Calculated properties

Crystal; Symmetry; Functional; Remark; Total magnetization [μB per formula unit]
Mn4CoIr; No. 123; DFT-r2SCAN; -; 0.31
Sr6CaHf(BO3)6; No. 148; r²SCANh; -; 0.00
GdPtAl4Ge2; No. 166; DFT-r2SCAN; another spin order may be lower; 7.08
MoOsB4; Pmmn; DFT-r2SCAN; -; 0.00
Ag2HgSiTe2Se2; No. 5; r²SCANh; -; 0.00
K2MnCl4Br2; No. 139; PBEsol+U; another spin order may be lower; 3.00
Ca3GaO; No. 74; DFT-r2SCAN; -; 0.00
LiBa4Sb3O12; No. 229; DFT-r2SCAN; -; 0.00
Co3Rh4Ga; No. 229; DFT-PBE; -; 9.3
Fe5NiGa2; No. 139; DFT (LDA); another spin order may be lower; 11.55
MnSnS2; C2/c; r²SCAN+rVV10; -; 0.00
CuTe; P42/mnm; r²SCAN+rVV10; -; 0.00
Eu2H5; I41/amd; DFT-r2SCAN; -; 13.00
Ho3RuC4; C2/m; DFT-r2SCAN; 4f moments left out; 0.00
Ta2Te; No. 129; vdW-DF-cx; -; 0.00
Ni2Rh3Pt; No. 12; DFT-r2SCAN; -; 4.27
RbAg2IrCl8; P-1; r²SCAN+rVV10; -; 1.99
NaVReO6; F-43m; DFT-PBE; -; 0.00
AcRuH3; No. 221; DFT-r2SCAN; the magnetic order is undecided; 0.2
Ni5GaSb; No. 123; DFT-r2SCAN; -; 0.00
Fe3Pd; No. 129; DFT-r2SCAN; -; 9.05
Y2Hf4Mo9Re3; No. 164; DFT-PBE; -; 0.00
TlSbO3; Fd-3m; r²SCAN+rVV10; -; 0.00
LiMn5O7F; No. 160; PBE+U; another spin order may be lower; 21.0